DFT (r2SCAN) gives RbCr4TiSe8 (C2/m) a closest Cr–Se contact distance of 2.50 Å, a closest Ti–Se contact distance of 2.58 Å and a closest Rb–Se contact distance of 3.58 Å.

DFT (r2SCAN) predicts that GeB2S4 (Cccm, No. 66) has a hole effective mass along the a axis of 0.38 m₀, a hole effective mass along the c axis of 0.44 m₀ and a hole mass along the b-axis of 4.0 m₀.

hybrid DFT (HSE06) gives ZnCu (P-6m2) a calculated band gap of 0.00 eV. In the lab, ZnCu (Pm-3m) shows a band gap of 0 eV (metallic, no gap).

DFT (r2SCAN) gives ytterbium niobate (C2/c, No. 15) (temp. 600 K) a wavenumber below which vibrational modes carry 50% of the heat current of 72 1/cm and a wavenumber below which vibrational modes carry 90% of the heat current of 386 1/cm.

DFT (r2SCAN) gives the Ir2RuW3(101) surface (P4/mmm, No. 123) (film thickness 5.4 Å) a ⟨d_NN⟩ of 2.532 Å, a distance between the top and bottom atomic planes of the slab of 4.826 Å and a shortest interatomic distance of 2.398 Å.

DFT (r2SCAN) predicts that HoNiBi (F-43m) has a mean phonon frequency of 123 1/cm, a θ_D (from mean phonon frequency) of 236 K, a width of the widest forbidden frequency range between phonon bands of 0 1/cm, a vibrational zero-point energy of 22.9 meV/atom and a heat capacity per unit mass at constant volume and 298 K of 0.168 J/(g K).

r2SCAN+U shifted to the HSE06 gap gives Ga2NiNa3O6 (C2/m, No. 12) a refractive index (589 nm, 27° from c) of 1.88, a n (λ = 589 nm, E at 5° to b) of 2.03 and a refractive index at 589 nm for light polarized at 11° to a of 2.29.

DFT (r2SCAN) gives MgKSb (P63/mmc, No. 194) a density ρ of 2.953 g/cm3, a ⟨d_NN⟩ of 3.121 Å, a lattice constant a of 4.816 Å and a ⟨d_NN⟩ (Mg site, 3-fold coordination) of 2.781 Å.

r2SCAN with HSE06 band edges predicts that Hf on amorphous SiO2 (remark: a learned potential made the glass; doubtful) has a Schottky barrier height for holes of 5.528 eV.

DFT (r2SCAN) predicts that RbDyO2 (R-3m) (at 300 K) has a κ_L ∥ a (within one 100 nm grain) of 7.5 W/mK, a lattice contribution to the thermal conductivity along b within one grain of size 100 nm of 7.5 W/mK and a single-grain lattice thermal conductivity κ_l (c axis, 100 nm grain) of 3.1 W/mK.

HSE12s gives the PtIrW2(110) surface (P4/mmm, No. 123) (film thickness 9.6 Å) a calculated band gap of 0.00 eV.

DFT (r2SCAN) gives CuMg2GaSe4 (I-4) an average volume per atom of 24.0 Å^3/atom.

r2SCAN+rVV10 predicts that PrK2Cl5 (Pnma, No. 62) (temp. 300 K) has a κ_L ∥ a (within one 100 nm grain) of 0.61 W/mK, a lattice contribution to the thermal conductivity along b within one grain of size 100 nm of 0.88 W/mK and a single-grain lattice thermal conductivity κ_l (c axis, 100 nm grain) of 0.63 W/mK.

DFT (r2SCAN) predicts that ZnAu2O4 (I41/amd) (at 300 K) has an upper cut-off frequency enclosing 50% of the integrated spectral thermal conductivity κ(ω) for 100 nm grains of 74 1/cm and an upper cut-off frequency enclosing 90% of the integrated spectral thermal conductivity κ(ω) for 100 nm grains of 205 1/cm.

SCAN+rVV10 gives NiSi2P3 (Imm2) (+2% uniaxial strain along [100]) a calculated band gap of 0.00 eV.

r2SCAN+rVV10 predicts that In2ZrF6 (P-3m1) (-3.6% biaxial strain in the (0001) plane) has a softest optical mode frequency at q = 0 (negative if unstable) of -31.76 1/cm.

DFT (r2SCAN) predicts that AlGaCo2 (P4/mmm, No. 123) has a calculated band gap of 0.00 eV.

r2SCAN, with HSE06's ε∞ gives spinel CoCr2O4 (Fd-3m) a static dielectric constant of 10.4.

r2SCAN+U gives V9O22 (P1, No. 1) an energy above hull (E_hull) of 87 meV/atom and a density ρ of 3.69 g/cm3.

HISS gives a slab model of the (100) surface of Ni5Pt2Fe2 (ca. 12 Å thick, in the ordered crystal's own setting, outermost Ni sites occupied by Mn) a near-Fermi-level density of states (DOS, window half-width ≈ 0.2 eV) of 0.280 states/eV per atom, a spin polarisation of the electronic states near the Fermi level of -18.09 % and a largest atomic spin magnetic moment of 4.221 μ_B.

MACE-MPA-0+D3(BJ) (machine-learned potential) gives In2TeSe (Cm, No. 8) (+3% [010] uniaxial strain) (remark: doubtful: it relaxed to a cell whose proportions differ from the given one's by over 8%) an average volume per atom of 29.3 Å^3/atom.

rVV10 gives C10H14FeN4O12 (P-1) (at 8 GPa) (remark: doubtful: two programs disagree under rVV10) a net magnetization of 0.10 μB/atom.

DFT (r2SCAN) predicts that SnB12H12 (C2/c) has a m*_h (6° off [10−1]) of 1.0 m₀, a hole effective mass at 28° from the normal to the bc plane of 3.5 m₀ and a hole mass along the b-axis of 9.2 m₀.

DFT (r2SCAN) gives BiSc3S2 (Immm, No. 71) a lattice constant a of 3.850 Å, a unit cell dimension b of 5.597 Å, a lattice constant c of 11.64 Å, a density ρ of 5.401 g/cm3, a ⟨d_NN⟩ of 2.642 Å and a mean separation ⟨d⟩ between sulfur and its 6 closest neighbors of 2.701 Å.

DFT (r2SCAN) gives Ni8Co2Ge (C2/m, No. 12) a magnetic polarization J of 0.81 T and a spin polarization at the Fermi level of -62 %.

hybrid DFT (HSE06) predicts that TaAg2Cu3 (P4mm) has a softest optical mode frequency at q = 0 (negative if unstable) of 69.85 1/cm.

hybrid DFT (HSE06) predicts that YV2Ge2 (I4/mmm) has a softest optical mode frequency at q = 0 (negative if unstable) of 132.9 1/cm.

hybrid DFT (HSE06) predicts that substitutional fluorine on the oxygen site in zinc orthostannate (Cmmm, No. 65) (Wyckoff 4j, x = 0, y = 0.28, z = 0.5) has a (0/+1) thermodynamic transition level above the valence band edge of 2.47 eV and a (0/+1) thermodynamic transition level below the conduction band edge of 0.01 eV.

DFT (r2SCAN) predicts that amorphous lanthanum silicon titanium oxynitride (La0.58Si0.37Ti0.05O1.308N0.268) (remark: a learned potential made the glass) has a formation energy per atom of -3.075 eV/atom.

HSE06 + SOC predicts that negative charge carriers (e⁻) in SnSrSiO5 (C2/c, No. 15) has a S (600 K, doping 1e+18 cm⁻³) of -474 μV/K, a S (600 K, doping 1e+19 cm⁻³) of -279 μV/K and a S (600 K, doping 1e+20 cm⁻³) of -110 μV/K.

hybrid DFT (HSE06) predicts that the MoNbSr2O6(11-1) surface (C2/m, No. 12) (O-terminated, with NbMoO2 beneath, from the bulk band edges) has a surface ionization potential of 3.86 eV.

DFT (r2SCAN) gives Gd4C2Br3 (Pnma, No. 62) an E_form of -1.32 eV/atom.